Simulation summary

1. Cs6CaS4 in P63mc, hexagonal: r2SCAN+rVV10 vibrational free energy at 50 K 17 meV/atom, vibrational free energy at 100 K 8 meV/atom, vibrational free energy at 200 K -25 meV/atom, vibrational free energy at 298 K -69 meV/atom, vibrational free energy at 600 K -249 meV/atom, vibrational free energy at 1000 K -548 meV/atom